First-principles data

formula & space group & case & theory & remark & E_f [eV/atom] & experiment \\
\hline
chalcopyrite silver gallium selenide & - & - & r²SCAN+rVV10 & - & -0.52 & formation enthalpy = -239.4 kJ/mol (298 K, EMF) \\
Zr3Al2P8O24F10 & P-1, No. 2 & - & r²SCAN+rVV10 & - & -2.99 & - \\
PdNi3Ba2P8 & P-4m2, No. 115 & - & SevenNet-l3i5 (machine-learned potential) & - & -0.70 & - \\
TiRaLi2Se4 & I-42m, No. 121 & - & PET-MAD-S 1.6 (machine-learned potential) & - & -1.56 & - \\
MgSiAsP & Cc, No. 9 & - & r²SCAN+rVV10 & - & -0.46 & - \\
Pd4Te & Fdd2, No. 43 & - & DFT (r2SCAN) & - & -0.19 & - \\
CaMg3H4As4 & P2 & - & DFT-PBEsol & - & -0.34 & - \\
UYS4 & C2/m, No. 12 & - & r²SCAN+rVV10 & - & -1.86 & - \\
Hf2SnS2Se4 & P3m1, No. 156 & - & r²SCAN+rVV10 & - & -1.26 & - \\
Ag2BeSnTe4 & I-4 & - & DFT (r2SCAN) & - & -0.24 & - \\
BeZnSi2N4 & I-4, No. 82 & - & DFT (r2SCAN) & - & -1.13 & - \\
MnLiKAs2O6 & P2_1, No. 4 & - & r²SCAN+U & - & -1.83 & - \\
V2Be4O9 & P-4, No. 81 & - & DFT (r2SCAN) & - & -2.63 & - \\
GaInSe2 & - & free-standing 2D crystal & DFT (LDA) & - & -0.47 & - \\
zirconium monobromide & R-3m, No. 166 & - & r²SCAN+rVV10 & - & -1.18 & - \\
CsKIn2Pb2 & P4mm & - & DFT-PBEsol & - & -0.21 & - \\
Mg2Cd4S4TeSe & Cm & - & DFT (r2SCAN) & - & -0.97 & - \\
Ba2Zn4AlGaCd2 & Amm2 & - & PET-MAD-S 1.6 (machine-learned potential) & - & -0.28 & - \\
TlScSe2O8 & P-3m1, No. 164 & - & hybrid DFT (HSE06) & - & -1.41 & - \\
InHgCsCl6 & P312, No. 149 & - & MS-B86bl & - & -1.11 & - \\
WPt2 & Immm & - & OFR2 & doubtful: it includes the strain energy of another functional's geometry & -0.35 & - \\
Mg7Sc3N2 & P-3m1, No. 164 & - & DFT (r2SCAN) & - & -0.73 & - \\
CsRbPdSe2 & Imm2 & - & r²SCAN+rVV10 & - & -1.05 & - \\
Ni3La2 & Cmce, No. 64 & - & DFT (r2SCAN) & - & -0.27 & - \\
SnZnScMg & F-43m, No. 216 & - & r²SCAN+rVV10 & - & -0.26 & - \\
Fe3Al2B2 & P2/m & - & DFT (r2SCAN) & - & -0.29 & - \\
Cs2Ba3P4O14 & P2_12_12_1, No. 19 & - & hybrid DFT (HSE06) & - & -2.75 & - \\
La4SbSe3 & I4/mmm, No. 139 & - & r²SCAN+rVV10 & - & -2.07 & - \\
niobium tetrachloride & C2/m, No. 12 & - & rev-vdW-DF2 & - & -1.48 & formation enthalpy = -694.5 kJ/mol (298 K) \\
AlZrC & P4/nmm, No. 129 & - & AM05 & doubtful: it includes the strain energy of another functional's geometry & -0.56 & - \\
sodium trivanadate & P2_1/m, No. 11 & - & r²SCAN+rVV10 & - & -2.51 & - \\
Mg4RhAu2 & R-3m & - & DFT (r2SCAN) & - & -0.55 & - \\